First-principles data

K3NpSn2Se6 in C2/m by r²SCAN+rVV10 => 6d-projected local density of states at the Fermi level per eV per neptunium atom 0.15, 5f-projected local density of states at the Fermi level per eV per neptunium atom 0.53, 5s-projected local density of states at the Fermi level per eV per tin atom 0.47, 5p-projected local density of states at the Fermi level per eV per tin atom 0.019, 4p-projected local density of states at the Fermi level per eV per selenium atom 0.33
HfTaAlC in P-6m2 by DFT-r2SCAN => 5d-projected local density of states at the Fermi level per eV per hafnium atom 0.63, 5d-projected local density of states at the Fermi level per eV per tantalum atom 0.39, 3p-projected local density of states at the Fermi level per eV per aluminum atom 0.15, 2p-projected local density of states at the Fermi level per eV per carbon atom 0.050